Simulation summary

Ir<sub>3</sub>Te<sub>5</sub>Se (R3) by r2SCAN -> volume of the unit cell (hexagonal axes) 655.8 Å³, number of atoms in the cell 27
trigonal Sc₆NaN₂ (P3̄m1) by r2SCAN -> volume of the unit cell (27 atoms) 523.8 Å³